| compound | symmetry | functional | result |
|---|---|---|---|
| VMoF6 | R-3 | r2SCAN+U | net magnetization 0.55 T |
| Cu5Ni6Mn | P2/m | r2SCAN meta-GGA | net magnetization 0.55 T; Fermi-level spin polarization -51 % |
| MnZn2CsI8 | R-3 | r2SCAN+U+rVV10 | net magnetization 0.11 T; Fermi-level spin polarization 74 % |
| VMnSbO6 | Pbcn | r2SCAN+U | net magnetization 0.59 T |
| Ba12Pd6In | Im-3 | r2SCAN meta-GGA | net magnetization 0.047 T; Fermi-level spin polarization 15 % |
| MnCrP | P-62m | r2SCAN meta-GGA | net magnetization 0.025 T; Fermi-level spin polarization 65 % |
| CuNi2Mn | I-4m2 | r2SCAN meta-GGA | net magnetization 0.068 T; Fermi-level spin polarization -39 % |
| GaFe5Ge2 | I4/mmm | r2SCAN meta-GGA | net magnetization 1.52 T; Fermi-level spin polarization -40 % |
| TcLa2O6 | P21/c | r2SCAN meta-GGA | net magnetization 0.088 T |
| Fe3V2Ta | P4/mmm | r2SCAN meta-GGA | net magnetization 0.44 T; Fermi-level spin polarization 23 % |
| TaYb3O6 | C2/m | r2SCAN meta-GGA | net magnetization 0.088 T; Fermi-level spin polarization -100 % |
| Rb2UIBr5 | Cm | r2SCAN+U | net magnetization 0.065 T |